First-principles data

RPA+ on r²SCAN's orbitals run on BAs, Zr hopping between interstitial positions, zinc-blende, charge state 0 (remark: this method missed its lab check) finished: migration energy barrier for 3D percolation = 2.34 eV
HSE06 run on HfO2 (Pca21), Au hopping between interstitial positions, polar orthorhombic, charge state +3 finished: migration barrier E_m in the [0 0 1] direction = 2.27 eV
r²SCAN run on Si, F hopping between interstitial positions, diamond-cubic, charge state -1 (remark: not checked against measurements) finished: migration energy barrier for 3D percolation = 0.61 eV
r²SCAN run on BeO (P63mc), Pd hopping between interstitial positions, wurtzite, charge state 0 finished: 2D migration barrier in the (0 0 1) plane = 0.60 eV, E_m (3D, upper bound) = 1.17 eV
r²SCAN run on YOF, H migration by the interstitial mechanism, rhombohedral, charge -1 (remark: this method missed its lab check) finished: migration energy barrier for 3D percolation = 1.30 eV
r²SCAN run on BN, C hopping between interstitial positions, hexagonal, charge state 0, unpaired electrons: 2 (remark: this method missed its lab check) finished: migration energy barrier E_m within the (0 0 1) plane = 0.62 eV
HSE06 run on ZnSe (F-43m), Ga hopping between interstitial positions, zinc-blende, charge state +3 finished: migration energy (E_m) for three-dimensional transport = 1.97 eV
HSE06 on a learned potential's paths run on double perovskite Ba2NiMoO6 (Fm-3m), Ba migration by the vacancy mechanism, charge: 2, path: the easiest finished: migration energy = 3.96 eV
r²SCAN run on CdTe (F-43m), N hopping between interstitial positions, zinc-blende, charge state 0, unpaired electrons: 1 (remark: The search reached its limit of time before it had tried every likely hop, so a lower path is likelier than usual) finished: migration energy (E_m) for three-dimensional transport = 0.88 eV
r²SCAN run on In2O3 (Ia-3), C hopping between interstitial positions, bixbyite, charge state +4 finished: migration energy (E_m) for three-dimensional transport = 1.75 eV
HSE06 run on La2O3 (P-3m1), vacancy-assisted diffusion of substitutional Sc on La sites, hexagonal, charge state -3 finished: 2D migration barrier in the (0 0 1) plane = 1.65 eV, peak energy of the highest guest-atom jump = 1.58 eV
r²SCAN run on Ge, Co hopping between interstitial positions, diamond-cubic, charge state +1, unpaired electrons: 2 (remark: The search reached its limit of time before it had tried every likely hop, so a lower path is likelier than usual) finished: migration energy barrier for 3D percolation = 0.35 eV
HSE06 run on HfSiO4, K migration by the interstitial mechanism, zircon-type, charge +1 (remark: this method missed its lab check) finished: activation energy for migration along [0 0 1] = 0.03 eV
HSE06 run on Al2O3 (R-3c), S hopping between interstitial positions, corundum, charge state -2 finished: migration energy (E_m) for three-dimensional transport = 2.34 eV
CCSD(T) embedded in RPA+ run on SiC, vacancy-assisted diffusion of substitutional N on C sites, 3C, charge state +2, unpaired electrons: 1 (remark: HSE06's own value at that k-point differs by 0.34 eV from that with the cell's usual sampling, so the defect's levels disperse or its state differs; The program warned of lost_moment; The region's orbitals weren't clearly set apart from the rest in both structures, so the two regions may not be alike; this method missed its lab check) finished: migration energy barrier for 3D percolation = 4.43 eV
r²SCAN run on InP (F-43m), Fe migration by the interstitial mechanism, zinc-blende, charge +2, unpaired electrons: 4 finished: migration energy (E_m) for three-dimensional transport = 0.91 eV
r²SCAN on a learned potential's paths run on Cu2MgGeSe4 (I-42m), Cu vacancy hopping, ion charge: 1, path: the easiest finished: migration energy = 1.03 eV
HSE06 on a learned potential's paths run on Ag2NiScF7 (Imm2), Ag vacancy hopping, ion charge: 1, path: the easiest finished: migration energy = 0.16 eV
r²SCAN run on ZnTe (F-43m), Au migration by the interstitial mechanism, zinc-blende, charge -1 finished: migration energy (E_m) for three-dimensional transport = 0.55 eV
RPA+ on HSE06's orbitals run on HfZrO4, He hopping between interstitial positions, ordered ferroelectric, charge state 0 (remark: this method missed its lab check) finished: migration energy barrier E_m within the (0 1 0) plane = 1.44 eV
r²SCAN run on NiSi (Pnma), vacancy-assisted diffusion of substitutional Co on Ni sites, orthorhombic finished: migration barrier E_m in the [0 1 0] direction = 2.72 eV, peak energy of the highest guest-atom jump = 2.72 eV, E_m (3D, upper bound) = 2.97 eV
HSE06 on a learned potential's paths run on Pb2Ti3O8 (C2/m), O vacancy hopping, ion charge: -2, path: the easiest finished: migration energy = 0.70 eV
RPA+ on r²SCAN's orbitals run on GaN, vacancy-assisted diffusion of substitutional F on N sites, wurtzite, charge state +3 (remark: The guest and the vacancy have formal charges of one sign, so they may repel, and be kept together only by the definition; this method missed its lab check) finished: migration energy barrier E_m within the (0 0 1) plane = 3.44 eV